Compound  Space group  Method  Result
GeSn  Pmna  PET-OMAD-S (machine-learned potential)  unit cell volume 226.4 Å³; number of atoms in the cell 8
BF₃N₄S₄  P2₁/c  r2SCAN+rVV10  unit cell volume 735.8 Å³; number of atoms in the cell 48
Bi₂Br₉Rb₃  R3  r2SCAN meta-GGA  unit cell volume (hexagonal axes, 42 atoms) 1750 Å³
As₂H₇Si₂  P1̄  r2SCAN meta-GGA  unit cell volume (Z = 2) 364.1 Å³; volume per atom 16.55 Å³
LaAgOS  I-4m2  PET-MAD-S 1.6 (machine-learned potential)  unit cell volume 324.4 Å³; number of atoms in the cell 16
Mo3CoB3  Cmcm  r2SCAN meta-GGA  unit cell volume 285.0 Å³; number of formula units Z 4
GaRhTiV  F4̄3m  DFT (PBEsol)  unit cell volume (Z = 4) 225.6 Å³
LaAgAl3  I4mm  PET-MAD-S 1.6 (machine-learned potential)  unit cell volume 209.2 Å³; number of atoms in the cell 10